Compound & Space group & Functional & Remark & Total magnetic moment per formula unit [μB] \\
\hline
Cr2O6PbSn & P4mm & rev-vdW-DF2 & another spin order may be lower & 4.0 \\